First-principles data

1. WPdPt (space group Cmcm), using the WPdNi cell parameters: DFT-r2SCAN lowest optical phonon at the zone centre (negative if imaginary) 99.56 cm⁻¹